Al5CoPd3Pt in #25 by PBEsol+DMFT → electronic heat capacity coefficient γ 14.73 mJ/(mol K²)
TiCo2AsP in #156, (1+1) SL by PBEsol+DMFT → electronic heat capacity coefficient γ 15.015 mJ/(mol K²)
δ′-Ti2N, +2.4% uniaxial deformation along [001] by PBEsol+DMFT → electronic heat capacity coefficient γ 3.609 mJ/(mol K²)
CoAgNi4Ga2 in #139 by PBEsol+DMFT → electronic heat capacity coefficient γ 25.776 mJ/(mol K²)
NbZn in P4/nmm by PBEsol+DMFT → electronic heat capacity coefficient γ 5.170 mJ/(mol K²)
Rh6Al2B in #225 by PBEsol+DMFT → electronic heat capacity coefficient γ 18.189 mJ/(mol K²)
Ni4Al in #74, (0 0 1) surface, 5.9 Å slab by PBEsol+DMFT → electronic heat capacity coefficient γ 54.55 mJ/(mol K²)
RhCu in #221 by PBEsol+DMFT → electronic heat capacity coefficient γ 15.450 mJ/(mol K²)
Hf8Ni4AsP3 in #8 by PBEsol+DMFT → electronic heat capacity coefficient γ 26.40 mJ/(mol K²)
TaTi2W3 in #123 by PBEsol+DMFT → electronic heat capacity coefficient γ 21.150 mJ/(mol K²)
Cu2NiPd4 in #12 by PBEsol+DMFT → electronic heat capacity coefficient γ 25.844 mJ/(mol K²)
Hf2VS6 in #148, -1.5% (0001) biaxial strain by PBEsol+DMFT → electronic heat capacity coefficient γ 35.424 mJ/(mol K²)